Simulation summary

With r²SCAN, we obtain for a dilute Cu solute in HfZr2WC4 (R-3m) a ΔH_sol(Cu) of 2.74 eV, a solution enthalpy ΔH_sol of Cu at the solid solubility limit of 2.74 eV, a ΔV_rel(Cu) of 10.6 Å³ and a solution enthalpy difference (at saturation minus from the element) of 0.00 eV.
With r²SCAN, we obtain for copper dissolved at low concentration in Hf3Ge (P4_2/n, no. 86) a ΔH_sol(Cu) of 0.09 eV, a solution enthalpy ΔH_sol of Cu at the solid solubility limit of 0.55 eV, a ΔV_rel(Cu) of -2.0 Å³ and a solution enthalpy difference (at saturation minus from the element) of 0.46 eV.
With r²SCAN, we obtain for copper dissolved at low concentration in Ta16W11Os5 (Im-3m, no. 229) a ΔH_sol(Cu) of 0.64 eV, a solution enthalpy ΔH_sol of Cu at the solid solubility limit of 0.64 eV, a ΔV_rel(Cu) of -2.8 Å³ and a solution enthalpy difference (at saturation minus from the element) of 0.00 eV.